Simulation summary

Crystal; Space group; Method; Result
orthorhombic MgHf3Pt2; Pmc21; MACE-MPA-0 (machine-learned potential); "cell volume V 238.9 Å³; number of formula units Z 2; volume per atom 19.91 Å³"
tetragonal PH4I; P4/nmm; HSE06+D3; "cell volume V 185.2 Å³; number of atoms in the cell 12"
AgYO2; P63/mmc; GGA-PBEsol; cell volume V (Z = 2) 110.2 Å³
Sc2TiIr5B2; P4/mbm; r²SCAN+rVV10; "cell volume V 270.2 Å³; number of atoms in the cell 20; volume per atom 13.51 Å³"
triclinic TiGe4O10; P-1; r²SCAN; cell volume V (30 atoms) 286.2 Å³
hexagonal Zr2Fe3Al; P63/mmc; GGA-PBE; cell volume V (12 atoms) 178.9 Å³
beta-AgI; P63mc; GGA-PBEsol; "cell volume V 134.1 Å³; number of formula units Z 2"
hexagonal PdNiSi; P-62m; PET-OMat-S (machine-learned potential); cell volume V (Z = 3) 114.6 Å³
monoclinic Ba2SnS4; P21/c; r²SCAN+rVV10; cell volume V (28 atoms) 804.2 Å³
hexagonal K2O; P-62m; r²SCAN+rVV10; cell volume V (Z = 3) 171.2 Å³
orthorhombic CuCd2ScTe4; Ama2; PET-OMAD-S (machine-learned potential); "cell volume V (32 atoms) 1018 Å³; volume per atom 31.80 Å³"
Bi3Ni3O11; Pn-3; r²SCAN; "cell volume V 726.9 Å³; number of atoms in the cell 68"
monoclinic RbBiO2; C2/c; r²SCAN; cell volume V (Z = 4) 342.1 Å³
monoclinic Pt11Ni2In9; C2/m; GGA-PBE; "cell volume V 779.7 Å³; number of formula units Z 2"
B2 LuPd; -; GGA-PBE; cell volume V (2 atoms) 40.92 Å³
rhombohedral La2Zn17; R-3m; GGA-PBE; cell volume V (hexagonal axes, Z = 3) 965.2 Å³
rhombohedral MgLa2CrO6; R-3; r²SCAN; "cell volume V (hexagonal axes, Z = 3) 352.0 Å³; volume per atom 11.73 Å³"
rhombohedral BaFe2SnO6; R3; rigid-ion Morse (force field); "cell volume V (hexagonal axes) 366.3 Å³; number of atoms in the cell 30"
cubic FeLi3; Pm-3m; GGA-PBE; cell volume V (4 atoms) 61.20 Å³
monoclinic GaB3Sb2As2; Cm; GGA-PBEsol; "cell volume V 282.9 Å³; number of atoms in the cell 16"
orthorhombic BaCu; Pnma; r²SCAN; "cell volume V 281.3 Å³; number of formula units Z 4"
orthorhombic Sr(NH3)2Te; Fddd; r²SCAN+rVV10; "cell volume V 2355 Å³; number of formula units Z 16"
tetragonal Sr5Bi2OSe; P4/mmm; AM05; cell volume V (9 atoms) 284.8 Å³
tetragonal HfMn2As2; I4/mmm; GGA-PBEsol; "cell volume V 145.5 Å³; number of formula units Z 2"
monoclinic Ag2In5Sn; Cm; GGA-PBEsol; "cell volume V 367.4 Å³; number of atoms in the cell 16"
rhombohedral Gd2O3; R-3c; MACE-MPA-0 (machine-learned potential); "cell volume V (hexagonal axes) 467.0 Å³; number of atoms in the cell 30; volume per atom 15.57 Å³"
tetragonal LiCdPS4; I-4; PET-OMat-S (machine-learned potential); "cell volume V 340.2 Å³; number of formula units Z 2; volume per atom 24.30 Å³"
TiSiC2; P3m1; PET-OMat-S (machine-learned potential); "cell volume V 95.02 Å³; number of formula units Z 2"
cubic IrAsTe; P213; PET-OMat-S (machine-learned potential); "cell volume V (12 atoms) 243.2 Å³; volume per atom 20.27 Å³"
orthorhombic CoPS; Pca21; r²SCAN; "cell volume V 157.8 Å³; number of atoms in the cell 12"
rhombohedral LaScIn2O6; R-3; SevenNet-l3i5 (machine-learned potential); "cell volume V (hexagonal axes, Z = 3) 464.5 Å³; volume per atom 15.48 Å³"
tetragonal HfGeAs; P4/nmm; MS0; "cell volume V (6 atoms) 108.4 Å³; volume per atom 18.07 Å³"